First-principles data

Iridium-193 Mössbauer spectra of V₃NiIr₂Ga₂Al (Amm2, orthorhombic) was studied in r2SCAN, where its isomer shift against Ir metal (Ir) equals 1.09 mm/s.
The 193Ir Mössbauer spectrum of LaNiIrGa2 (I-4m2) was studied in r2SCAN, where its isomer shift against Ir metal (Ir) equals 0.24 mm/s.
Iridium-193 Mössbauer spectra of CoIr (C2/m, monoclinic) was studied in r2SCAN, where its isomer shift against Ir metal (Ir) equals 0.69 mm/s.
Within r2SCAN, iridium-193 Mössbauer spectra of Fe₃Ir₂ (C2/m, monoclinic) is found to have an isomer shift against Ir metal (Ir) of 0.78 mm/s.
Within r2SCAN, iridium-193 Mössbauer spectra of Sc₃IrGe₃ (Cmcm, orthorhombic) is found to have an isomer shift against Ir metal (Ir) of -0.06 mm/s.
Iridium-193 Mössbauer spectra of NiIr (Pnma, orthorhombic) was studied in r2SCAN, where its isomer shift against Ir metal (Ir) equals 0.64 mm/s.
Within r2SCAN, the 193Ir Mössbauer spectrum of Ru5Ir (Cm) is found to have an isomer shift against Ir metal (Ir) of 0.96 mm/s.
Iridium-193 Mössbauer spectra of Ta₆RhIr (Pm-3, cubic) was studied in r2SCAN, where its isomer shift against Ir metal (Ir) equals 1.42 mm/s and its quadrupole splitting (Ir) equals 0.00 mm/s.